Computed values

With r2SCAN, we obtain for hexagonal ScTaN2 (P6_3/mmc) a smallest cell that fits diamond(001) within 2% of 114 Å² and a strain at the best simple match to diamond(001) of 17.7 %.